Calculated properties

Within r²SCAN, Mn6Sn2B (space group Fm-3m) is found to have a cell volume of 543.6 Å³ and a number of atoms in the cell of 36. Within r²SCAN, orthorhombic Sn3MgSe4 (space group Cmmm, orthorhombic) is found to have a cell volume of 412.5 Å³ and a number of formula units Z of 2. Within SOGGA, monoclinic ordered CoPTe0.75Se0.25 (space group Pc, monoclinic) is found to have a cell volume (24 atoms) of 374.1 Å³ and a volume per atom of 15.59 Å³. rhombohedral ordered KTa0.5Nb0.5O3 (space group R3m, rhombohedral) was studied in PBEsol, where its cell volume (hexagonal axes, 30 atoms) equals 382.1 Å³. Within PBE, monoclinic TaCoTe2 (space group P21/c, monoclinic) is found to have a cell volume (Z = 4) of 392.3 Å³. Ca8Pt7GeF48 (space group R-3) was studied in r²SCAN0, where its cell volume (hexagonal axes) equals 2845 Å³ and its number of atoms in the cell equals 192. triclinic NbTiSbO6 (space group P-1, triclinic) was studied in r²SCAN+U, where its cell volume equals 222.1 Å³ and its number of formula units Z equals 2. Within r²SCAN+rVV10, tetragonal CrTa8 (space group I4/mmm, tetragonal) is found to have a cell volume of 309.4 Å³ and a number of atoms in the cell of 18. Pd4Pt4Sn (space group I4/mmm) was studied in PBEsol, where its cell volume equals 274.3 Å³ and its number of formula units Z equals 2. Within r²SCAN, AgF2 (space group R-3m) is found to have a cell volume (hexagonal axes, Z = 3) of 120.5 Å³. monoclinic Ni6PtCo2 (space group C2/m, monoclinic) was studied in r²SCAN, where its cell volume equals 201.3 Å³ and its number of atoms in the cell equals 18. Within SevenNet-l3i5 (machine-learned potential), Cs2Mg2Zn6As3P3 (space group C2) is found to have a cell volume (32 atoms) of 771.3 Å³. Within optB88-vdW, tetragonal hafnium silicate (space group I41/amd, tetragonal) is found to have a cell volume of 261.1 Å³, a number of formula units Z of 4 and a volume per atom of 10.88 Å³. Within MACE-MPA-0 (machine-learned potential), rhombohedral Ga2AlScN4 (space group R3m, rhombohedral) is found to have a cell volume (hexagonal axes) of 235.9 Å³ and a number of formula units Z of 3. Within PBE, hexagonal Cr3MnN4 (space group P-6m2, hexagonal) is found to have a cell volume (8 atoms) of 64.32 Å³. Ho2ZnS4 (space group Pnma) was studied in r²SCAN, where its cell volume equals 661.1 Å³ and its number of formula units Z equals 4. hexagonal PtMnGe (space group P63/mmc, hexagonal) was studied in r²SCAN, where its cell volume equals 93.34 Å³, its number of atoms in the cell equals 6 and its volume per atom equals 15.56 Å³. SrThOs4B4 (space group F222) was studied in r²SCAN, where its cell volume equals 609.6 Å³, its number of formula units Z equals 4 and its volume per atom equals 15.24 Å³. monoclinic AgAsSe2 (space group P21/c, monoclinic) was studied in r²SCAN, where its cell volume (Z = 4) equals 381.4 Å³. Within r²SCAN, cubic Na3SbO3 (space group I-43m, cubic) is found to have a cell volume of 847.8 Å³ and a number of formula units Z of 8. Ba2BeWO6 (space group Fm-3m) was studied in r²SCAN, where its cell volume equals 492.4 Å³ and its number of atoms in the cell equals 40. Within r²SCAN+U, monoclinic TaFeSr2O6 (space group P21/c, monoclinic) is found to have a cell volume of 250.6 Å³ and a number of atoms in the cell of 20. trigonal ZrSi4C5 (space group P3m1, trigonal) was studied in PBEsol, where its cell volume (Z = 1) equals 114.0 Å³. Within r²SCAN+D3, orthorhombic bismuth tungstate (space group Pca21, orthorhombic) is found to have a cell volume of 487.4 Å³ and a number of atoms in the cell of 36. Within PBE, cubic Mn4Na3Ge4 (space group I-43m, cubic) is found to have a cell volume of 434.9 Å³ and a number of atoms in the cell of 22. Within r²SCAN+U, cubic Ni2Y2O7 (space group Fd-3m, cubic) is found to have a cell volume of 944.2 Å³ and a number of formula units Z of 8. monoclinic TiZr2Pb3O9 (space group Cm, monoclinic) was studied in PBE, where its cell volume (Z = 2) equals 428.7 Å³. Within MACE-MPA-0 (machine-learned potential), orthorhombic CuYC2 (space group Amm2, orthorhombic) is found to have a cell volume (8 atoms) of 100.3 Å³ and a volume per atom of 12.54 Å³. monoclinic InAg2Ti (space group P2/m, monoclinic) was studied in BEEF-vdW, where its cell volume (4 atoms) equals 77.28 Å³. Within SevenNet-0 (machine-learned potential), orthorhombic Ni6VTa (space group Cmmm, orthorhombic) is found to have a cell volume (16 atoms) of 189.5 Å³. orthorhombic Al2GaInN4 (space group Pmm2, orthorhombic) was studied in LDA, where its cell volume equals 92.49 Å³, its number of formula units Z equals 1 and its volume per atom equals 11.56 Å³. TiW3 (space group P2/m) was studied in PET-MAD-S 1.6 (machine-learned potential), where its cell volume equals 63.89 Å³ and its number of atoms in the cell equals 4.